Simulation summary

AgCuHgSnSe4 (No. 82), element: Li by the filling of voids (r²SCAN+rVV10) -> number of Li atoms inserted per formula unit 4